First-principles data

* I3LiN2Sr4 (R-3m, No. 166): r2SCAN+rVV10 net spin moment 0.00 μ_B/atom
* BaSrPb (Pmc21): r2SCAN+rVV10 net spin moment 0.00 μ_B/atom
* Li3SbSe3 (P213): r2SCAN+rVV10 net spin moment 0.00 μ_B/atom
* HfK2Lu2O6 (C2/m, No. 12): r2SCAN+rVV10 net spin moment 0.00 μ_B/atom
* FLi7 (P-3m1, No. 164): r2SCAN+rVV10 net spin moment 0.00 μ_B/atom
* CsNbWO6 (Cc): HSE06 hybrid DFT net spin moment 0.00 μ_B/atom
* BiPoTh (P4/nmm, No. 129): r2SCAN+rVV10 net spin moment 0.00 μ_B/atom
* ScRuSb (Pnma): r2SCAN meta-GGA net spin moment 0.00 μ_B/atom